Computed values

Compound	Symmetry	System	Theory	Isomer shift against Ir metal (Ir) [mm/s]
trigonal La2IrPd3In2	P3m1, No. 156	recoil-free γ-ray resonance absorption by iridium-193	r²SCAN	0.71